formula  symmetry  system  method  result
Pt₄Ni₅ intermetallic  I4/mmm, no. 139  +0.8% biaxial strain in the (001) plane  SevenNet-l3i5 (machine-learned potential)  strain energy 1.161 meV/atom; mean in-plane stress σ∥ (positive = tensile) 1.755 GPa
Ag₅Ga₂Sn intermetallic  Immm, no. 71  -  r2SCAN meta-GGA  volume-normalized absorption cross section of a small nanosphere in water (400–700 nm) 10 μm²/μm³; volume-normalized absorption cross section of a small nanosphere in water (700–1350 nm) 2.3 μm²/μm³
Al₂SiO  I4̄2d, no. 122  -  HSE06+SOC  S_undoped(300 K) with DOS scattering -56 uV/K; S_undoped(600 K) with DOS scattering -61 uV/K; S_undoped(900 K) with DOS scattering -58 uV/K
YCuTe₂ (yttrium copper telluride)  P3m1, no. 156  temperature: 900, bands: hse06, carriers: holes, doping: 19  perturbation theory (r2SCAN)  electronic dielectric constant supplied to AMSET 10.6